Simulation summary

[G₀W₀@r2SCAN] PtSeS (P3m1): electrons' onset of fast impact ionisation by G0W0 = 4.44 eV, theoretical band gap by G0W0, as the ionisation rates use it = 0.60 eV, holes' onset of fast impact ionisation by G0W0 = 3.8 eV, lifetime of electrons 15 eV above the conduction bottom by G0W0 = 0.57 fs